formula & space group & system & functional & remark & result \\
\hline
hafnium disilicide (010) [Cmcm] on tin monoxide (001) [P4/nmm] & - & - & r2SCAN+rVV10 & this method failed a lab check: work of separation & work of separation 1.61 J/m² \\
Bi$_3$Sn$_2$In$_7$ & P2/m & - & r2SCAN+rVV10 & - & theoretical band gap with spin-orbit coupling 0.00 eV \\
wurtzite GaN & - & defect pair of a P atom occupying a N lattice site and a Cd atom occupying a Ga lattice site & HSE & Cd_Ga–P_N can rearrange into a lower defect; shallow levels aren't counted & lowest stable charge -1 e \\
Be2AlGaSi2P6 & P1 & - & GGA-PBEsol & - & hole mass (harmonic mean over directions) 0.401 m_e \\
Cu$_8$Ru & I4/mmm & - & OFR2 & - & density of states within about 0.2 eV of the Fermi level 0.685 states/eV per atom \\
Al$_2$InSb$_3$ & Cc & at T = 600 K & r2SCAN+rVV10 & - & lattice thermal conductivity (a) 7.1 W/(m K); lattice thermal conductivity (b) 6.5 W/(m K); lattice thermal conductivity (c) 6.6 W/(m K) \\
CdGa4Bi4Te & R3m & - & r²SCAN & without LO-TO splitting & top optical phonon 192 cm⁻¹ \\
BeHg$_3$S$_4$ & Pmn2$_1$ & - & r²SCAN & - & net moment 0.00 μB per atom \\